DFT results

When orthorhombic Nb3GeN [Cmcm, #63] is calculated with DFT (r2SCAN), the mass density is 8.38 g/cm^3, the formation energy with respect to competing phases is 21 meV atom⁻¹, the cohesive energy is 6.43 eV atom⁻¹ and the DOS at E_F is 0.40 per eV per atom.